First-principles data

Zr2Cr2Ge2C in C2/m
functional: r2SCAN
shortest Cr–C bond length: 1.91 angstrom
shortest Cr–Ge bond length: 2.42 angstrom
shortest Zr–C bond length: 2.42 angstrom